First-principles data

crystal & symmetry & case & theory & energy of cleavage [J/m^2] \\
\hline
HfSeTe & Cm & ultrathin sheet, 2 layers & r2SCAN+D3(BJ) & 0.3 \\
Te2O3F2 & P-1 & ultrathin sheet, 1 layer & PET-OMAD-S+D3(BJ) (machine-learned potential) & 0.7 \\
Sr2SeBr2 & R-3m & sheet, 2 layers & rVV10 & 0.2 \\
Sn2GeS2Se4 & C2/m & ultrathin sheet, 2 layers & r2SCAN+D3(BJ) & 0.3 \\
RhPoBr & C2/m & ultrathin sheet, 1 layer & rVV10 & 0.5 \\
Na2PdCl6 & R-3 & ultrathin sheet, 2 layers & rVV10 & 0.3 \\
SnS2 & R-3m & ultrathin sheet, 1 layer & HSE06+D3 & 0.2 \\
Ge2ZrF8 & C2/m & ultrathin sheet, 1 layer & vdW-DF2 & 0.4 \\